Calculated properties

Ti4NiAu [P4/mmm] by r²SCAN -> states at the Fermi level per eV per atom of its element (Ti 3d) 0.61, states at the Fermi level per eV per atom of its element (Ni 3d) 0.41, states at the Fermi level per eV per atom of its element (Au 5d) 0.089
La3P2S [Immm] by r2SCAN+rVV10 -> states at the Fermi level per eV per atom of its element (La 5d) 0.42, states at the Fermi level per eV per atom of its element (La 4f) 0.064, states at the Fermi level per eV per atom of its element (P 3p) 0.071, states at the Fermi level per eV per atom of its element (S 3p) 0.039
ScZr2Ru4Ga [R-3m] by r²SCAN -> states at the Fermi level per eV per atom of its element (Sc 3d) 0.22, states at the Fermi level per eV per atom of its element (Zr 4d) 0.39, states at the Fermi level per eV per atom of its element (Ru 4d) 0.44, states at the Fermi level per eV per atom of its element (Ga 4s) 0.057, states at the Fermi level per eV per atom of its element (Ga 4p) 0.26
SrLa4Zn5 [P4/mmm] by r²SCAN -> states at the Fermi level per eV per atom of its element (Sr 4d) 0.63, states at the Fermi level per eV per atom of its element (La 5d) 1.21, states at the Fermi level per eV per atom of its element (La 4f) 0.13, states at the Fermi level per eV per atom of its element (Zn 3d) 0.013
Sc6PtSe2 [P-62m] by r²SCAN -> states at the Fermi level per eV per atom of its element (Sc 3d) 1.28, states at the Fermi level per eV per atom of its element (Pt 5d) 0.23, states at the Fermi level per eV per atom of its element (Se 4p) 0.044
HfZr3N [Pm-3m] by r²SCAN -> states at the Fermi level per eV per atom of its element (Hf 5d) 1.57, states at the Fermi level per eV per atom of its element (Zr 4d) 0.68, states at the Fermi level per eV per atom of its element (N 2p) 0.055